crystal & space group & theory & B_0 [GPa] \\
\hline
V2Mn4Al3 & P-3m1, trigonal & DFT (r2SCAN) & 103 \\
BiBr3 & C2/m & r2SCAN+rVV10 & 12 \\
BeMo2CN2 & R3m & DFT (r2SCAN) & 310 \\
YCuBC & P4/nmm, tetragonal & SevenNet-0 (machine-learned potential) & 125 \\
Zr3Pt6Fe2Co & C2/m, monoclinic & PET-OMat-S (machine-learned potential) & 174 \\
SrCa7N4H4 & R3m, rhombohedral & DFT (r2SCAN) & 57 \\
BaLuCuSe3 & Cmcm, orthorhombic & DFT (r2SCAN) & 53 \\
SrMg2Ag2Ga2 & R-3m, rhombohedral & DFT (r2SCAN) & 45 \\
Ta3B2P & P63/mmc & DFT (r2SCAN) & 240 \\
FeGa2Al6 & P-62m, hexagonal & hybrid DFT (HSE06) & 83 \\
BaPdPO6 & P312, trigonal & SevenNet-0 (machine-learned potential) & 95 \\
Na2CdBr3Cl & Amm2, orthorhombic & DFT (PBEsol) & 16 \\